Simulation summary

MgIr3B2 in P6/mmm
functional: r²SCAN
Vzz at the Mg nucleus: -0.16 ×10²¹ V/m²
ηQ(Mg): 0.00
Mg NQCC (absolute value): 0.786 MHz
highest ν_NQR(Mg): 0.236 MHz
ηQ(B): 0.00

Ba3Au2 in R-3c
functional: r²SCAN
Vzz at the Ba nucleus: 5.65 ×10²¹ V/m²
ηQ(Ba): 0.49
Ba NQCC (absolute value): 32.3 MHz
highest ν_NQR(Ba): 16.8 MHz

Ag2HgSn2Br6 in P-1
functional: r2SCAN+rVV10
Vzz at the Ag nucleus: -9.08 ×10²¹ V/m²
ηQ(Ag): 0.28
Vzz at the Sn nucleus: -10.0 ×10²¹ V/m²
ηQ(Sn): 0.54

chalcopyrite CuInTe2
functional: r2SCAN+rVV10
Vzz at the Cu nucleus: 0.106 ×10²¹ V/m²
ηQ(Cu): 0.00
Cu NQCC (absolute value): 0.564 MHz
highest ν_NQR(Cu): 0.282 MHz
Vzz at the In nucleus: 0.73 ×10²¹ V/m²
ηQ(In): 0.00

Y5Rh4Zn in P4/mmm
functional: r²SCAN
Vzz at the Zn nucleus: 2.63 ×10²¹ V/m²
ηQ(Zn): 0.00
Zn NQCC (absolute value): 7.75 MHz
highest ν_NQR(Zn): 2.32 MHz

Au6Zn6Ga in P6/mmm
functional: r²SCAN
Vzz at the Zn nucleus: 2.33 ×10²¹ V/m²
ηQ(Zn): 0.54
Zn NQCC (absolute value): 6.87 MHz
highest ν_NQR(Zn): 1.96 MHz
Vzz at the Ga nucleus: 1.64 ×10²¹ V/m²
ηQ(Ga): 0.00

Sc5PdZn4 in P4/mmm
functional: r²SCAN
Vzz at the Pd nucleus: -2.31 ×10²¹ V/m²
ηQ(Pd): 0.00
Pd NQCC (absolute value): 36.9 MHz
highest ν_NQR(Pd): 11.1 MHz

Fr2NaCoH6 in P-3m1
functional: r²SCAN
Vzz at the Co nucleus: 0.55 ×10²¹ V/m²
ηQ(Co): 0.00
Co NQCC (absolute value): 5.58 MHz
highest ν_NQR(Co): 1.20 MHz
Vzz at the H nucleus: 0.94 ×10²¹ V/m²
ηQ(H): 0.15